Calculated properties

Cd2LuSbO6 (R3), 121Sb Mössbauer effect; r²SCAN; isomer shift against InSb (Sb) 8.18 mm/s; quadrupole coupling (Sb) -0.11 mm/s; field gradient Vzz (Sb) 0.26 ×10²¹ V/m²; field gradient's asymmetry (Sb) 0.00
La2CaSb2 (P4/mbm), 121Sb Mössbauer effect; r2SCAN+rVV10; isomer shift against InSb (Sb) 1.33 mm/s; quadrupole coupling (Sb) -0.69 mm/s; field gradient Vzz (Sb) 1.57 ×10²¹ V/m²; field gradient's asymmetry (Sb) 0.48